| Compound | Symmetry | Theory | Result | experiment |
|---|---|---|---|---|
| Zr2Ni7 | C2/m | r²SCAN | energy above the ground-state hull 0.0 meV/atom; cohesive energy (E_coh) 5.29 eV atom⁻¹; D(EF) 0.79 per eV per atom; bare electronic specific heat coefficient γ 16.74 mJ/(mol K²); volumetric mass density 8.66 g/cm³ | - |
| La₈Ge₅Bi | I4̄ | r²SCAN | energy above the ground-state hull 11 meV/atom; cohesive energy (E_coh) 4.79 eV atom⁻¹; D(EF) 0.62 per eV per atom; bare electronic specific heat coefficient γ 20.4 mJ/(mol K²); volumetric mass density 6.56 g/cm³; E_form (SOC) -0.992 eV atom⁻¹ | - |
| Zr2CuAl | P4/mmm | r²SCAN | energy above the ground-state hull 64 meV/atom; cohesive energy (E_coh) 5.03 eV atom⁻¹; D(EF) 0.55 per eV per atom; bare electronic specific heat coefficient γ 5.12 mJ/(mol K²); volumetric mass density 6.28 g/cm³ | - |
| VIr8 | I4/mmm | r²SCAN | energy above the ground-state hull 21 meV/atom; cohesive energy (E_coh) 7.08 eV atom⁻¹; D(EF) 0.78 per eV per atom; bare electronic specific heat coefficient γ 16.65 mJ/(mol K²); volumetric mass density 20.88 g/cm³; E_form (SOC) -0.228 eV atom⁻¹ | - |
| In₃Te₂ | R3̄m | r2SCAN+rVV10 | energy above the ground-state hull 15 meV/atom; cohesive energy (E_coh) 2.93 eV atom⁻¹; D(EF) 0.33 per eV per atom; bare electronic specific heat coefficient γ 3.85 mJ/(mol K²); volumetric mass density 6.61 g/cm³; E_form (SOC) -0.331 eV atom⁻¹ | - |
| LiPd2Sn2 | P-3m1 | r²SCAN | energy above the ground-state hull 0.0 meV/atom; cohesive energy (E_coh) 3.82 eV atom⁻¹; D(EF) 0.26 per eV per atom; bare electronic specific heat coefficient γ 3.10 mJ/(mol K²); volumetric mass density 8.07 g/cm³; E_form (SOC) -0.555 eV atom⁻¹ | - |
| YbBe₁₃ | Fm3̄c | r²SCAN | energy above the ground-state hull 0.0 meV/atom; cohesive energy (E_coh) 3.84 eV atom⁻¹; D(EF) 0.19 per eV per atom; bare electronic specific heat coefficient γ 6.4 mJ/(mol K²); volumetric mass density 3.68 g/cm³; E_form (SOC) -0.170 eV atom⁻¹ | density = 3.651 g/cm³ (X-ray density) |
| V₆RuGa | Pm3̄ | r²SCAN | energy above the ground-state hull 26 meV/atom; cohesive energy (E_coh) 4.93 eV atom⁻¹; D(EF) 0.83 per eV per atom; bare electronic specific heat coefficient γ 15.68 mJ/(mol K²); volumetric mass density 7.42 g/cm³ | - |
| Ti₆Co₂Ni | Fmmm | r²SCAN | energy above the ground-state hull 17 meV/atom; cohesive energy (E_coh) 4.95 eV atom⁻¹; D(EF) 0.71 per eV per atom; bare electronic specific heat coefficient γ 15.03 mJ/(mol K²); volumetric mass density 5.92 g/cm³ | - |
| Y7RhS5 | Cmcm | r²SCAN | energy above the ground-state hull 3 meV/atom; cohesive energy (E_coh) 5.67 eV atom⁻¹; D(EF) 0.44 per eV per atom; bare electronic specific heat coefficient γ 13.5 mJ/(mol K²); volumetric mass density 5.03 g/cm³ | - |
| VPd₅Pt₄ | C2/m | r²SCAN | energy above the ground-state hull 17 meV/atom; cohesive energy (E_coh) 5.01 eV atom⁻¹; D(EF) 0.94 per eV per atom; bare electronic specific heat coefficient γ 22.1 mJ/(mol K²); volumetric mass density 15.22 g/cm³; E_form (SOC) -0.214 eV atom⁻¹ | - |
| Y₂CuAl₃ | P6₃/mmc | r²SCAN | energy above the ground-state hull 33 meV/atom; cohesive energy (E_coh) 4.32 eV atom⁻¹; D(EF) 0.50 per eV per atom; bare electronic specific heat coefficient γ 7.02 mJ/(mol K²); volumetric mass density 4.64 g/cm³ | - |